DFT results

β-Sn (I4_1/amd); TPSS; unit cell volume (4 atoms): 110.4 Å³; volume per atom: 27.59 Å³
InGaSb2 (P3m1); SevenNet-0 (machine-learned potential); cell volume (4 atoms): 133.1 Å³; volume per atom: 33.29 Å³
CdCl2-type NiI2 (R-3m); r2SCAN+D4; unit cell volume (hexagonal axes, Z = 3): 267.8 Å³
tetragonal TiNbAu4 (P4/mmm); r²SCAN; conventional cell volume (6 atoms): 104.0 Å³